r²SCAN predicts that V4WAl (space group Cmmm, #65) has a mean Bader charge (V) of 0.31 e, a mean Bader charge (W) of -1.43 e and a mean Bader charge (Al) of 0.19 e.
r²SCAN gives Sr4Pd5PtP6 (space group Immm) a mean Bader charge (Sr) of 1.42 e, a mean Bader charge (Pd) of -0.34 e, a mean Bader charge (Pt) of -0.46 e and a mean Bader charge (P) of -0.58 e.
r²SCAN predicts that Zr3Ru2Rh (space group P4/mmm, #123) has a mean Bader charge (Zr) of 1.56 e, a mean Bader charge (Ru) of -1.56 e and a mean Bader charge (Rh) of -1.55 e.
r²SCAN gives Sc3As2P (space group P-3m1, #164) a mean Bader charge (Sc) of 1.69 e, a mean Bader charge (As) of -1.66 e and a mean Bader charge (P) of -1.75 e.